DFT results

* rhombohedral Bi₇IrBr₁₂ in R-3m: r2SCAN+rVV10 E above hull 7 meV per atom, atomisation energy per atom 2.82 eV atom⁻¹, density 6.50 g/cm3, E_form (SOC) -0.607 eV atom⁻¹
* monoclinic CsAgOsCl₆ in C2: r2SCAN+rVV10 E above hull 81 meV per atom, atomisation energy per atom 3.31 eV atom⁻¹, density 3.77 g/cm3, E_form (SOC) -1.045 eV atom⁻¹